DFT results

HSE06+SOC run on CaYAgSe₃ (P2₁/m), hole-type charge carriers finished: (S²σ/τ)_max at T = 300 K = 7.8 ×10¹⁰ W/(m K² s), (S²σ/τ)_max at T = 600 K = 15 ×10¹⁰ W/(m K² s), (S²σ/τ)_max at T = 900 K = 20 ×10¹⁰ W/(m K² s)
r2SCAN+SOC run on Ba₃SiO (Pnma), hole-type charge carriers (remark: The undoped crystal's own electrons and holes change the coefficient by 10 μV/K or more up to 10¹⁹ per cm³ at 600 K and up to 10²⁰ at 900 K, and the second set's often at heavier doping and lower temperature too. Those values, of which some even have their sign reversed, hang on the gap, and on giving electrons and holes the same relaxation time. r2SCAN usually makes a gap too narrow. HSE06 gives these bands a gap of 0.60 eV) finished: (S²σ/τ)_max at T = 300 K = 15 ×10¹⁰ W/(m K² s), (S²σ/τ)_max at T = 600 K = 39 ×10¹⁰ W/(m K² s), (S²σ/τ)_max at T = 900 K = 55 ×10¹⁰ W/(m K² s)
HSE06+SOC run on Hf₃ZrS₈ (R3̄m), conduction-band electrons finished: (S²σ/τ)_max at T = 300 K = 13 ×10¹⁰ W/(m K² s), (S²σ/τ)_max at T = 600 K = 39 ×10¹⁰ W/(m K² s), (S²σ/τ)_max at T = 900 K = 67 ×10¹⁰ W/(m K² s)
r2SCAN+SOC run on KNO3 phase IV (Pnma), holes (remark: The holes are so heavy that they may hop rather than move in bands, which the calculation assumes) finished: (S²σ/τ)_max at T = 300 K = 7.4 ×10¹⁰ W/(m K² s), (S²σ/τ)_max at T = 600 K = 6.6 ×10¹⁰ W/(m K² s), (S²σ/τ)_max at T = 900 K = 5.1 ×10¹⁰ W/(m K² s)
HSE06+SOC run on LaSeF (P6₃/mmc), hole-type charge carriers finished: (S²σ/τ)_max at T = 300 K = 6.3 ×10¹⁰ W/(m K² s), (S²σ/τ)_max at T = 600 K = 17 ×10¹⁰ W/(m K² s), (S²σ/τ)_max at T = 900 K = 31 ×10¹⁰ W/(m K² s)
HSE06+SOC run on KReO₄ (I4₁/a), conduction-band electrons finished: (S²σ/τ)_max at T = 300 K = 5.9 ×10¹⁰ W/(m K² s), (S²σ/τ)_max at T = 600 K = 11 ×10¹⁰ W/(m K² s), (S²σ/τ)_max at T = 900 K = 13 ×10¹⁰ W/(m K² s)
r2SCAN+SOC run on AgCuGa₂Te₂Se₂ (C2), conduction-band electrons (remark: The undoped crystal's own electrons and holes change the coefficient by 10 μV/K or more up to 10¹⁸ per cm³ at 900 K, and the second set's often at heavier doping and lower temperature too. Those values hang on the gap, and on giving electrons and holes the same relaxation time. r2SCAN usually makes a gap too narrow. HSE06 gives these bands a gap of 1.07 eV) finished: maximum S²σ/τ at 300 K for abs(S) ≥ 100 μV/K = 1.0 ×10¹⁰ W/(m K² s), maximum S²σ/τ at 600 K for abs(S) ≥ 100 μV/K = 3.2 ×10¹⁰ W/(m K² s), maximum S²σ/τ at 900 K for abs(S) ≥ 100 μV/K = 14 ×10¹⁰ W/(m K² s)
r2SCAN+SOC run on SmBi₂O₄Cl (P4/mmm), hole-type charge carriers finished: (S²σ/τ)_max at T = 300 K = 13 ×10¹⁰ W/(m K² s), (S²σ/τ)_max at T = 600 K = 37 ×10¹⁰ W/(m K² s), (S²σ/τ)_max at T = 900 K = 53 ×10¹⁰ W/(m K² s)